DFT results

r2SCAN+U predicts that V2MnO6 (C2/m) has a heat of formation of -2.33 eV per atom. When it is measured, the formation enthalpy is -477.9 kcal/mol (powder, 298.15 K, from the elements, solution calorimetry).